DFT results

DyFe5P3 (Pnma)
functional: r2SCAN meta-GGA
max. spin moment in a sphere (excl. 4f moments): 2.91 μB
average spin splitting in the highest 1 eV of occupied states: 0.023 eV
mean spin splitting ⟨ΔEs⟩ of the empty bands (lowest 1 eV): 0.015 eV
maximum spin polarisation of the current: 6 %
energy by which the best altermagnetic configuration is favored over the best non-altermagnetic one: 26 meV per magnetic atom

Cu2O5Tm2 (Pna21, No. 33)
functional: r²SCAN+U
max. spin moment in a sphere (excl. 4f moments): 0.67 μB
average spin splitting in the highest 1 eV of occupied states: 0.009 eV
mean spin splitting ⟨ΔEs⟩ of the empty bands (lowest 1 eV): 0.00 eV
energy by which the best altermagnetic configuration is favored over the best non-altermagnetic one: 0.3 meV per magnetic atom

Ge6Mn6Nd (P6/mmm, No. 191)
functional: r2SCAN meta-GGA
max. spin moment in a sphere (excl. 4f moments): 2.51 μB
energy by which the best altermagnetic configuration is favored over the best non-altermagnetic one: -125 meV per magnetic atom